DFT results

| crystal | space group | case | method | remark | result |
|---|---|---|---|---|---|
| spinel CuV2S4 | - | - | r²SCAN | - | average Bader volume of Cu 13.1 Å^3; average Bader volume of V 9.3 Å^3; average Bader volume of S 22.0 Å^3 |
| PrIr2Ge2 | P4/nmm, #129 | - | r²SCAN | without LO-TO splitting | ω_max(Γ) 271 cm^-1 |
| Rb2BaCeS4 | Imma | - | r2SCAN+rVV10 | - | formation energy relative to the convex hull 25 meV atom⁻¹; cohesive energy 4.52 eV per atom; mass density 3.87 g/cm3 |
| AgGaCl3Br | P1 | -2% uniaxial strain along [100] | r²SCAN | - | calculated E_g 3.6 eV |
| Cr3Si-type Mo3Al | - | +2.25% biaxial strain in the (111) plane, other dimensions held | CHGNet 0.3.0 (machine-learned potential) | - | strain energy E_s 16.70 meV atom⁻¹; mean biaxial stress (tension positive) 8.036 GPa |
| Li4GdTcO6 | C2, #5 | - | r²SCAN | - | formation energy relative to the convex hull 71 meV atom⁻¹; cohesive energy 5.10 eV per atom; mass density 4.94 g/cm3 |
| Rb3HI2 | P-3m1, #164 | - | r2SCAN+rVV10 | - | in-plane (ab) electron effective mass 0.49 m₀; conduction-band effective mass along c 0.37 m₀ |
| Li4NiCuGa2 | P-4m2, #115 | - | r²SCAN | - | ħω_p 6.46 eV; root mean square (RMS) electron velocity on the Fermi surface 7.47 ×10⁵ m/s; λ × ρ_0 9.12 ×10⁻¹⁶ Ω m²; lowest plasma frequency ω_p 6.06 eV; maximum plasma frequency 6.65 eV; resistivity–mean free path product along the best axis 8.63 ×10⁻¹⁶ Ω m² |